Task: estimate the DFT-r2SCAN result for ScCu2Al2 (space group I4/mmm).
Answer: ε′(633 nm) -3.7 and absorptive part ε2 of the complex permittivity for 633 nm light 8.0

Task: estimate the DFT-r2SCAN result for Fe3AuN (space group Pm-3m).
Answer: ε′(633 nm) 3.0 and absorptive part ε2 of the complex permittivity for 633 nm light 19

Q: What does DFT-r2SCAN give for Co5Zn4 (space group I4/mmm)?
A: The ε′(633 nm) is -6.5 and the absorptive part ε2 of the complex permittivity for 633 nm light is 17.

Task: estimate the DFT-r2SCAN result for HfZr2Sn (space group P4/mmm).
Answer: ε′(633 nm) -3.8 and absorptive part ε2 of the complex permittivity for 633 nm light 13

Q: What does DFT-r2SCAN give for Ti3CuC (space group Pm-3m)?
A: The ε′(633 nm) is 16 and the absorptive part ε2 of the complex permittivity for 633 nm light is 21.

Q: What does DFT-r2SCAN give for AuZn13 (space group C2/m)?
A: The ε′(633 nm) is -26 and the absorptive part ε2 of the complex permittivity for 633 nm light is 41.

Q: What does DFT-r2SCAN give for MgRhSi3 (space group Imm2)?
A: The ε′(633 nm) is 2.2 and the absorptive part ε2 of the complex permittivity for 633 nm light is 27.

Task: estimate the DFT-r2SCAN result for Mg3Au3Zn2 (space group Immm).
Answer: ε′(633 nm) -22 and absorptive part ε2 of the complex permittivity for 633 nm light 14

Q: What does DFT-r2SCAN give for ScMgCuAg (space group F-43m)?
A: The ε′(633 nm) is -4.5 and the absorptive part ε2 of the complex permittivity for 633 nm light is 6.9.

Task: estimate the DFT-r2SCAN result for Ba2RhCu3Sb4 (space group P-4m2).
Answer: ε′(633 nm) -2.2 and absorptive part ε2 of the complex permittivity for 633 nm light 7.9

Task: estimate the DFT-r2SCAN result for Pd8Bi4Se (space group Pmm2).
Answer: ε′(633 nm) -7.1 and absorptive part ε2 of the complex permittivity for 633 nm light 21

Task: estimate the DFT-r2SCAN result for BaNi2AsP (space group I4mm).
Answer: ε′(633 nm) 0.86 and absorptive part ε2 of the complex permittivity for 633 nm light 6.7

Task: estimate the DFT-r2SCAN result for Zr3Ti4 (space group P6_3/m).
Answer: ε′(633 nm) -2.2 and absorptive part ε2 of the complex permittivity for 633 nm light 29

Q: What does DFT-r2SCAN give for Ba2In3Sn (space group Pmm2)?
A: The ε′(633 nm) is -3.0 and the absorptive part ε2 of the complex permittivity for 633 nm light is 18.

Task: estimate the DFT-r2SCAN result for URu3B2 (space group P6/mmm).
Answer: ε′(633 nm) 5.5 and absorptive part ε2 of the complex permittivity for 633 nm light 30

Task: estimate the DFT-r2SCAN result for Mg3InGa4 (space group Pmma).
Answer: ε′(633 nm) -35 and absorptive part ε2 of the complex permittivity for 633 nm light 21